* As1 Cs4 Mg1 P1 (R3m): PET-OMAD-S+D3(BJ) (machine-learned potential) unit cell volume (hexagonal axes, 21 atoms) 889.6 Å³
* Ge (R-3m): DFT-LDA unit cell volume (hexagonal axes) 55.54 Å³, number of atoms in the cell 3, volume per atom 18.51 Å³
* Mg2GeO4 (Pnma): r2SCAN meta-GGA volume of the conventional unit cell 303.5 Å³, number of formula units Z 4, volume per atom 10.84 Å³
* Mo1 Te6 W2 (Cmcm): optB86b-vdW unit-cell volume (Z = 4) 914.4 Å³
* Cr2 Mg1 Se4 (Fd-3m): r2SCAN meta-GGA conventional cell volume (56 atoms) 1231 Å³, volume per atom 21.98 Å³
* Ag2 Bi2 S1 Se3 (Imm2): DFT-LDA cell volume V 363.5 Å³, number of atoms in the cell 16
* Cr1 Pd9 V2 (P4/mmm): r2SCAN meta-GGA cell volume V (Z = 1) 175.9 Å³, volume per atom 14.66 Å³
* Hf2 O6 Sn1 (P-3m1): SevenNet-0+D3(BJ) (machine-learned potential) volume of the conventional unit cell 98.74 Å³, number of atoms in the cell 9
* Mg2 S3 Se1 Zn2 (Cmm2): B1WC unit cell volume 344.1 Å³, number of atoms in the cell 16, volume per atom 21.51 Å³
* AgSe2TaO7 (Cmcm): rev-vdW-DF2 unit cell volume (44 atoms) 614.1 Å³, volume per atom 13.96 Å³
* CuAu-ordered CuAlS2: r2SCAN meta-GGA unit cell volume 73.28 Å³, number of formula units Z 1
* TiTaW2N4 (P3m1): DFT (PBE) unit cell volume (8 atoms) 98.58 Å³, volume per atom 12.32 Å³